According to r2SCAN, B1 Cs1 Na2 P2 [I4/mmm] has an E_f of -0.53 eV per atom. At the HSE06 level, CaPtF6 [R-3m] shows an E_f of -2.40 eV per atom. At the r2SCAN level, Ba8PdTe5O24 [P21/m] shows an E_f of -2.07 eV per atom. According to r2SCAN, LiSbTeO6 [P312] has an E_f of -1.45 eV per atom. At the r2SCAN level, P1 Re1 S1 [P21/c] shows an E_f of -0.45 eV per atom. According to PBE, Hf1 Nb1 V4 [R-3m] has an E_f of -0.01 eV per atom. At the r²SCAN+rVV10 level, BaAuH [P4/nmm] shows an E_f of -0.60 eV per atom. According to r2SCAN, La1 Ru2 Si2 [I4/mmm] has an E_f of -0.95 eV per atom. According to r²SCAN+U, orthorhombic lithium vanadium oxyphosphate has an E_f of -2.58 eV per atom. At the r2SCAN level, Rh3TlSn2 [P6/mmm] shows an E_f of -0.38 eV per atom. According to r2SCAN, P1 Y2 [R-3m] has an E_f of -1.19 eV per atom. According to r²SCAN+U, CrOF2 [I41/amd] has an E_f of -2.41 eV per atom. According to r2SCAN, LiScZrO4 [Imma] has an E_f of -3.37 eV per atom. According to r²SCAN+rVV10, I6 Pb2 Zn1 [Pm] has an E_f of -0.68 eV per atom. According to r2SCAN, Al3 Cu1 Rh4 [Im-3m] has an E_f of -0.90 eV per atom. At the r²SCAN+rVV10 level, Mo1 S1 W2 [P4/nmm] shows an E_f of -0.15 eV per atom.